Formula; Symmetry; Method; Proportion of κ_L due to wave-like phonon tunnelling at room temperature (Boltzmann equation, r2SCAN) [%]; Ratio of maximum to minimum directional lattice thermal conductivity at room temperature from the Boltzmann transport equation with the r2SCAN functional; Worst-direction phonon thermal conductivity k_ph at room temperature (Boltzmann transport, r2SCAN) [W/m-K]; Average phonon linewidth-to-frequency ratio at room temperature from the Boltzmann transport equation with r2SCAN [%]; Average κ_lat (r2SCAN+vdW, 300 K) [W/m-K]
AlKTe₂; I4/mcm; Boltzmann equation in r2SCAN+rVV10; 2.69; 3.93; 1.21; 1.55; 2.4